DFT results

Q: What does HSE06+D3 give for trigonal Ga7AlTeSe7 [P3m1] (+0.5% uniaxial strain along [1-100])?
A: The calculated E_g^dir is 1.512 eV, the strain energy is -0.397 meV atom⁻¹ and the uniaxial stress σ (positive in tension) is 0.400 GPa.

Q: What does r²SCAN give for tetragonal Rb4PaO5 [I4]?
A: The average net Bader charge per Rb atom is 0.83 e, the average net Bader charge per Pa atom is 2.82 e and the average net Bader charge per O atom is -1.23 e.

Q: What does r2SCAN+SOC give for L12 Fe3Pt (remark: doubtful: the cells may differ in a second way, such as a distortion that only some of them made, so their differences needn't come from the stated change)?
A: The electronic DOS in a window of about ±0.2 eV centered on the Fermi energy is 0.966 states/eV per atom.

Task: estimate the r²SCAN result for triclinic Lu4Zr3O12 [P1].
Answer: ε(0) 21.0